DFT results

rhombohedral Tl2GeTeO6 (R3, #146); r2SCAN+rVV10; distance to the next valence band 1.83 eV
zinc-blende CdTe, phosphorus-for-tellurium substitution complexed with a cadmium vacancy; r2SCAN (remark: P_Te–v_Cd(+3) can rearrange into a lower defect; the host may rearrange around P_Te–v_Cd(+1); P_Te–v_Cd can rearrange into a lower defect); transition level above valence band (+3/+1) 0.13 eV
ScCu/InAlAs2(110) contact; r2SCAN; interface energy -0.76 J/m²
trigonal TlGaPaCl6 (P-31c, #163); r2SCAN+rVV10 shifted to the HSE06 gap; onset of direct absorption at 1 per μm 4.71 eV; calculated onset above band gap 1.31 eV; onset of direct absorption at 10 per μm 5.71 eV; direct absorption at 589 nm 0.00 per μm; efficiency of an ideal solar cell 0.5 μm thick by direct absorption 0.2 %